Simulation summary

When the Sc-Ir-Al compound Sc₆IrAl₅ (space group Cmmm, no. 65) is calculated with DFT (r2SCAN) (remark: metallic, and in good metals electrons carry most of the heat), the Pugh's ratio B/G is 2.06, the speed of sound (longitudinal) is 5.86 km s⁻¹, the transverse elastic wave velocity v_t is 3.18 km s⁻¹, the average sound speed v_avg is 3.55 km s⁻¹, the characteristic Debye temperature Θ is 398 K and the κ_ph,min is 0.97 W m⁻¹ K⁻¹.
We ran DFT (r2SCAN) on Eu3O4Br (space group Cmcm) and found that its Br-site V_zz is -6.51 ×10²¹ V/m², its EFG asymmetry parameter η at the Br site is 0.83, its absolute value of the nuclear quadrupole coupling constant of bromine is 48.6 MHz and its highest ν_NQR(Br) is 26.9 MHz.